Computed values

We ran GLLB-SC on SrMg2SbBi in P3m1 and found that its electron effective mass m* is 0.32 m0.
When CaSeO4 in I41/amd, no. 141 is calculated with mBEEF, the electron effective mass m* is 0.59 m0.
When cubic perovskite TaNaO3 is calculated with PBEsol+U (remark: doubtful), the electron effective mass m* is 0.39 m0.
When PdRb4O2 in R-3m, no. 166 is calculated with r2SCAN+rVV10, the electron effective mass m* is 0.98 m0.
When (NH4)2SO3·H2O in P21/c, no. 14 is calculated with r2SCAN+rVV10, the electron effective mass m* is 1.20 m0.
We ran r2SCAN on CdCs2P2O7 in Pnma, no. 62 and found that its electron effective mass m* is 0.54 m0.
When Ca3EuI8 in R-3m is calculated with r2SCAN+rVV10, the electron effective mass m* is 0.70 m0.
We ran r2SCAN on ThLi8O6 in R-3, no. 148 and found that its electron effective mass m* is 0.71 m0.
We ran r2SCAN+rVV10 on Nb3SIBr3Cl3 in P3m1, no. 156 and found that its electron effective mass m* is 3.80 m0.
We ran r2SCAN on NpCaBa2O6 in P21/c, no. 14 and found that its electron effective mass m* is 13.00 m0.
We ran HSE06 with spin-orbit coupling where it matters on Sc2Ga4O9 in C2/m (carriers: electrons) and found that its electron effective mass m* is 0.42 m0.
When Hg2Pb3S3Te2 in R3m, no. 160 is calculated with r2SCAN (remark: doubtful: the gap is so narrow that the bands may be inverted), the electron effective mass m* is 0.17 m0.